Computed values

formula  space group  method  result
In2GaAsSb2  P3m1, #156  GGA-PBE  conventional cell volume 194.1 Å³; number of atoms in the cell 6
NbP  I41md  PET-OMAD-S+D3(BJ) (machine-learned potential)  conventional cell volume (Z = 4) 120.2 Å³
Hf4MoN3  P6_3/mmc, #194  GGA-PBEsol  conventional cell volume (16 atoms) 212.1 Å³; volume per atom 13.25 Å³
BaZnO2  P3_121, #152  PBE0  conventional cell volume (12 atoms) 201.7 Å³; volume per atom 16.81 Å³
TiP2S6  R3, #146  r2SCAN+D3(BJ)-ATM  conventional cell volume (hexagonal axes, 27 atoms) 599.1 Å³; volume per atom 22.19 Å³
Sc2Al2GaN5  R-3m, #166  PBEsol0  conventional cell volume (hexagonal axes) 285.1 Å³; number of formula units Z 3
Sc2ZrRu2  Cmmm  r²SCAN  conventional cell volume (Z = 2) 197.4 Å³
Zn4MnO5  P3m1, #156  r2SCAN+U  conventional cell volume 242.0 Å³; number of formula units Z 2
ZrW2MoSi8  Pmmm, #47  HSE06  conventional cell volume 168.3 Å³; number of formula units Z 1
ZrTi2Ru  P4mm, #99  r²SCAN  conventional cell volume (Z = 1) 69.04 Å³; volume per atom 17.26 Å³
Sc4AgGa3  P4/mmm, #123  r²SCAN  conventional cell volume 152.2 Å³; number of formula units Z 1
wurtzite GaP  -  LDA  conventional cell volume (Z = 2) 80.23 Å³